First-principles data

formula  space group  system  method  result
beta-CsBiS2  P21/c  -  r2SCAN+rVV10  mean atomic volume 33.2 Å³ per atom
AgSnAsS4  Imma  -  DFT-r2SCAN  V$_{zz}$(Ag) -0.43 ×10²¹ V/m²; quadrupole asymmetry parameter for silver 0.67; V$_{zz}$(Sn) -4.83 ×10²¹ V/m²; quadrupole asymmetry parameter for tin 0.42; V$_{zz}$(As) 1.04 ×10²¹ V/m²; quadrupole asymmetry parameter for arsenic 0.40
trigonal HfVS$_{3}$Te  P3m1  -3% biaxial strain in the (0001) plane  DFT-PBEsol  net magnetic moment μ 0.17 Bohr magnetons per atom
orthorhombic ScGaTe$_{3}$  Pnma  -  r2SCAN and r2SCAN+rVV10  ion-clamped dielectric constant 9.21; ε$_{0}$ − ε$_{∞}$ 4.32; real part of the refractive index 3.03; n$_{max}$ − n$_{min}$ 0.255; below-gap reflectance 0.254; high-frequency polarizability α$_{∞}$ 27.6 Å³ per formula unit